Computed values

- MnAlSi (I4mm): r2SCAN with spin–orbit coupling (remark: The undoped crystal's own electrons and holes change the coefficient by 10 μV/K or more up to 10¹⁸ per cm³ at 600 K and up to 10¹⁹ at 900 K, and the second set's often at heavier doping and lower temperature too. Those values, of which some even have their sign reversed, hang on the gap, and on giving electrons and holes the same relaxation time. HSE06 gives these bands a gap of 2.00 eV) intrinsic σ/τ along the a axis at 600 K 0.0059 ×10¹⁸ per Ω m s, intrinsic σ/τ along the a axis at 900 K 0.16 ×10¹⁸ per Ω m s, undoped electrical conductivity over relaxation time along the c axis at 600 K 0.0038 ×10¹⁸ per Ω m s, undoped electrical conductivity over relaxation time along the c axis at 900 K 0.12 ×10¹⁸ per Ω m s